Calculated properties

## Ge1 In1 O3 [P3̄1m]
AMSET without the carriers' screening of phonons (r2SCAN's bands fitted to HSE06's, with spin-orbit coupling) results
ratio of POP to total scattering rate for electrons in the pristine crystal at T = 900 K: 97 %
AMSET n-type PF_best/PF_worst at 900 K and the optimal doping for the best axis: 1.3
n-type PF_max at 900 K (AMSET, best axis): 3.2 μW/(cm K²)
AMSET n-type conductivity at 900 K for n = 10¹⁹ cm⁻³: 28 S/cm
AMSET-calculated mobility at 900 K for an electron concentration of 10¹⁹ cm⁻³: 18 cm²/Vs

## La2Mo2O9 [P1]
DFT (r2SCAN) results
energy above the convex hull: 18 meV atom⁻¹
cohesive energy of the solid: 6.31 eV atom⁻¹
theoretical density: 5.49 g/cc

## Co2 Ni2 Te5 [P1̄]
DFT (r2SCAN) results
Co spin moment magnitude (with SOC): 1.25 μB

## amorphous Hf₃₃.₃₃O₆₆.₆₇, Ru in an interstitial position (Ruᵢ), site average
DFT (r2SCAN) results
remark: the same calculation in HSE06 failed its lab check; a learned potential made the glass
charge-state transition level (4+/3+) referenced to the VBM: 0.74 eV
charge-state transition level (3+/2+) referenced to the VBM: 1.39 eV
charge-state transition level (2+/+) referenced to the VBM: 2.39 eV
charge-state transition level (+/0) referenced to the VBM: 2.63 eV
charge-state transition level (2+/0) referenced to the VBM: 2.51 eV

## Hg1 Mn1 Se2 [R3m]
PET-OMat-S (machine-learned potential) results
remark: not the ground state
lowest q = 0 optical phonon frequency ν_opt (minus sign if imaginary): 19.24 cm⁻¹

## Hf3Pd2Zn [P4mm]
DFT (r2SCAN) results
remark: metallic, and in good metals electrons carry most of the heat
ratio of bulk to shear moduli (K/G): 2.82
longitudinal speed of sound: 4.11 km s⁻¹
transverse speed of sound: 2.02 km s⁻¹
average acoustic velocity: 2.26 km s⁻¹
Debye temperature (ΘD): 257 K
minimum phonon thermal conductivity: 0.66 W/(m·K)

## Hf2 N4 V1 Zr1 [Pmmm]
DFT-PBEsol results
total magnetic moment per atom: 0.14 μB per atom

## Lu3 Os1 [Pnma]
DFT (r2SCAN) results
plasma frequency ωp: 2.01 eV
root-mean-square Fermi velocity: 2.59 ×10⁵ m/s
ρ0 × λ: 34.5 ×10⁻¹⁶ Ω m²
plasma frequency along the direction where it is lowest: 1.89 eV
maximum plasma frequency: 2.19 eV
ρλ product along the best axis: 29.6 ×10⁻¹⁶ Ω m²

## Y3Cu2Ga7 [R-3m]
DFT (r2SCAN) results
interband imaginary permittivity ε″ at 3 eV: 22
interband imaginary permittivity ε″ at 5 eV: 7.9

## Cl7 F1 Ge2 Hf1 [Cm]
DFT (LDA) results
calculated VBM–CBM gap: 2.82 eV

## Ac2 O5 S2 Ti2 [I4/mmm]
hybrid DFT (HSE06) results
calculated smallest direct gap: 2.01 eV
calculated band-gap energy (incl. SOC): 1.81 eV
calculated SOC-corrected minimum direct gap: 1.81 eV

## In3 Y5 [Cmmm]
DFT (r2SCAN) results
N_4d(EF) of Y in states/(eV·Y atom): 0.80
N_5s(EF) of In in states/(eV·In atom): 0.015
N_5p(EF) of In in states/(eV·In atom): 0.35